r2SCAN, harmonic run on Sr2RhO3 (Immm) finished: largest imaginary phonon frequency (r2SCAN, given as negative, 0 if none) = 0 cm⁻¹, upper limit of the r2SCAN phonon spectrum = 776 cm⁻¹, average phonon frequency (r2SCAN) = 267 cm⁻¹, ω_upper/ω_lower of the lowest phonon gap (r2SCAN, 1 if none) = 1.06, r2SCAN ZPE = 49.6 meV per atom, r2SCAN vibrational entropy at 298 K = 150.0 J/(mol K)